DFT results

Formula  Space group  System  Theory  Coherence fraction κ$_{C}$/κ$_{L}$ at 300 K (r2SCAN+U, BTE, one element's mass changed) [%]  Proportion of heat-carrying phonon scattering caused by 4-phonon interactions at 300 K (Peierls-Boltzmann equation, r2SCAN with a Hubbard U correction, one element assigned a different mass) [%]  κ-weighted median phonon MFP at 300 K with mass substitution on one element (Boltzmann transport, r2SCAN with Hubbard U) [nm]  r²SCAN+U phonon BTE thermal conductivity in the a direction at 300 K with a modified mass for one atomic species [W m⁻¹ K⁻¹]  Lattice thermal conductivity along the b axis at 300 K (BTE, r2SCAN+U) with the atomic mass of one element modified [W m⁻¹ K⁻¹]  Phonon thermal conductivity in the c direction at 300 K from the BTE with r2SCAN+U force constants and an artificial mass for one element [W m⁻¹ K⁻¹]
Mg$_{3}$WO$_{6}$  R-3  temperature: 300, mass of: Mg, mass: 58.7  Boltzmann equation in r2SCAN+U, with Mg's mass set to 58.7  20.70  7.8  27.4  3.27  3.27  2.85